DFT results

- Y2BiP (R-3m, #166): r²SCAN+rVV10 rigidity modulus 45.9 GPa, elastic modulus 114 GPa, Poisson's ratio ν 0.24, density 6.53 g/cc, bulk modulus of elasticity 74.6 GPa, universal anisotropic index 0.85